compound  symmetry  theory  result
CrB-type CuZr  -  PET-MAD-S 1.6 (machine-learned potential)  cell volume V 140.2 Å³; number of formula units Z 4
HfV2Ga4  I4/mmm  LDA  cell volume V 204.0 Å³; number of atoms in the cell 14
CsKAgSb  Ama2  r2SCAN  cell volume V (16 atoms) 622.1 Å³
trigonal Ni3Ga2Al  P-3m1, #164  SCAN  cell volume V (6 atoms) 69.96 Å³
tetragonal AgInGa4S4Se4  P-42m, #111  r2SCAN  cell volume V (Z = 1) 338.8 Å³; volume per atom 24.20 Å³
Cs2PtTe  P-3m1  r2SCAN+rVV10  cell volume V (4 atoms) 164.3 Å³; volume per atom 41.08 Å³
tetragonal V3W5Cu2  P4/nmm, #129  r2SCAN  cell volume V (Z = 8) 1139 Å³
orthorhombic Zr6Co6Li2Ni  Immm, #71  PBEsol  cell volume V (Z = 2) 448.1 Å³
trigonal Sn8Ge7Si  P3m1, #156  r2SCAN  cell volume V 458.9 Å³; number of atoms in the cell 16
tetragonal Ba3In2O5F2  I4/mmm, #139  PBEsol  cell volume V 395.7 Å³; number of formula units Z 2
orthorhombic Pt3Cu7  Amm2, #38  PBEsol  cell volume V (20 atoms) 251.6 Å³
orthorhombic Sc3Mn2IrSnGe2  Amm2, #38  PBEsol  cell volume V (Z = 2) 305.8 Å³
Ca4Pd3Zn  Pmm2  PBEsol  cell volume V (8 atoms) 187.2 Å³; volume per atom 23.40 Å³
cubic FeCoBe4  F-43m, #216  r2SCAN  cell volume V (24 atoms) 205.9 Å³
rhombohedral Zn2Pb3S3Se2  R-3m, #166  WC  cell volume V (hexagonal axes) 673.0 Å³; number of formula units Z 3; volume per atom 22.43 Å³
orthorhombic Sc2AlN3  Immm, #71  PET-OMAD-S+D3(BJ) (machine-learned potential)  cell volume V (Z = 2) 120.3 Å³
monoclinic SnTa2O6  C2, #5  r2SCAN  cell volume V (Z = 2) 255.2 Å³; volume per atom 14.18 Å³
trigonal ZrSi5C6  P3m1, #156  PBE  cell volume V 137.3 Å³; number of formula units Z 1
monoclinic HfSn3Se8  P2/m, #10  PBE+D3(BJ)  cell volume V (12 atoms) 304.8 Å³
tetragonal CuNiGa4S8  P-4, #81  r2SCAN  cell volume V (Z = 1) 282.8 Å³
GaAlP2  P3m1  LDA  cell volume V (4 atoms) 79.48 Å³
tetragonal SrZn2P  I-4m2, #119  PET-OMat-S (machine-learned potential)  cell volume V (8 atoms) 179.7 Å³
MgCdTeS  I4/mmm  r2SCAN  cell volume V 481.0 Å³; number of formula units Z 4
monoclinic WAl4  Cm, #8  PBE  cell volume V 485.4 Å³; number of atoms in the cell 30